Lu7Y8VO16(O2)8 [Cm] | r2SCAN | unit cell volume: 1182 Å³ | number of formula units Z: 2 | volume per atom: 12.31 Å³
Be2PN3 [Cmc21] | r2SCAN | unit cell volume: 187.7 Å³ | number of atoms in the cell: 24
Sr4FeO5 [Immm] | r2SCAN+rVV10 | cell volume: 314.2 Å³ | number of atoms in the cell: 20
WSi2O7 [P2, monoclinic] | r2SCAN+rVV10 | cell volume: 300.2 Å³ | number of atoms in the cell: 20
YSc2In3S6 [C2/m] | r2SCAN+rVV10 | unit cell volume: 558.3 Å³ | number of atoms in the cell: 24
TaNb2C2 [C2/c, monoclinic] | PBEsol | volume of the conventional unit cell: 256.0 Å³ | number of atoms in the cell: 20
Heusler MnRh2Ge [Fm-3m, cubic] | r2SCAN+D3 | unit cell volume (16 atoms): 217.0 Å³ | volume per atom: 13.56 Å³
CuNbO3 [C2/m] | MACE-MPA-0 (machine-learned potential) | conventional cell volume: 585.5 Å³ | number of formula units Z: 8 | volume per atom: 14.64 Å³